DFT results

At the PBE+D3 level, RbN2 (I4/mmm) (on the lattice of RbO2) shows an electronic density of states near the Fermi level (within about 0.2 eV) of 0.689 states/eV per atom, an avg. Fermi velocity vF of 3.185 10⁵ m/s, an elastic stiffness constant C11 of 31.93 GPa, an elastic stiffness constant C12 of 39.09 GPa, an elastic stiffness constant C13 of 1.13 GPa and an elastic stiffness constant C33 of 68.82 GPa.
According to G0W0 with spin-orbit coupling, CsAlSbI7 (P3m1) has a calculated band-gap energy of 2.86 eV.
At the DFT-PBEsol level, magnesium germanium nitride (MgGeN₂) (P3m1) (remark: doubtful) shows a heat of formation of -0.50 eV per atom.
According to DFT-PBEsol, Al₃AsSb₂ (P3m1) (uniaxially strained by -3% along [0001]) has a lowest zone-center optical phonon frequency (negative if imaginary) of 41.73 cm-1, a directionally averaged lattice thermal conductivity κL at 300 K of 25.03 W m⁻¹ K⁻¹, a basal-plane (⊥ c) lattice thermal conductivity at T = 300 K of 28.01 W m⁻¹ K⁻¹, a κL along the c axis at 300 K of 19.09 W m⁻¹ K⁻¹ and a directionally averaged lattice thermal conductivity at 300 K without isotope scattering of 25.36 W m⁻¹ K⁻¹.